Calculated properties

Task: estimate the r2SCAN result for Ti3In (space group Fm-3m).
Answer: volume of the conventional unit cell (Z = 4) 292.3 Å³

Task: estimate the HSE06 result for BeCd$_3$HgTe$_5$ (space group P1).
Answer: volume of the conventional unit cell (10 atoms) 321.9 Å³

Task: estimate the r2SCAN result for GaInN$_2$ (space group P-3m1).
Answer: volume of the conventional unit cell 104.6 Å³ and number of formula units Z 2

Q: What does r2SCAN give for Ca$_2$H$_7$K$_3$ (space group I4/mmm)?
A: The volume of the conventional unit cell (Z = 2) is 450.7 Å³.